First-principles data

Calculations on Li vacancy in Li2CaGeO4 in I-42m with DD-RSH-CAM (remark: further charges may be stable) yield a transition level above valence band (0/-1) of 2.38 eV and a transition level below conduction band (0/-1) of 5.81 eV.
With hybrid DFT (HSE06), we obtain for an oxygen vacancy (VO) in Bi₂P₄O₁₃ in C2/c, no. 15 (site 8f at 0.11 0.49 0.39) a transition level above valence band (+2/0) of 3.10 eV, a transition level below conduction band (+2/0) of 3.23 eV, a transition level above valence band (0/-1) of 4.88 eV, a transition level below conduction band (0/-1) of 1.45 eV, a transition level above valence band (-1/-2) of 6.09 eV and a transition level below conduction band (-1/-2) of 0.25 eV.
Calculations on carbon in an interstitial position (Cᵢ) in glassy Al₂₈.₅₇Mg₁₄.₂₉O₅₇.₁₄ (at.%) (mean over sites) with hybrid DFT (HSE06) (remark: this method failed its lab check; a learned potential made the glass; often metastable) yield a transition level above valence band (+1/-2) of 3.65 eV and a transition level below conduction band (+1/-2) of 1.52 eV.
With DD-RSH-CAM, we obtain for an oxygen vacancy (VO) in Ba₃MoO₆ in C2/m, no. 12 (remark: further charges may be stable; The perfect crystal gains by a distortion that a defect or a carrier set off in another calculation, so it is probably unstable at 0 K, and these numbers are for the undistorted form) a transition level above valence band (+2/+1) of 3.51 eV and a transition level below conduction band (+2/+1) of 0.94 eV.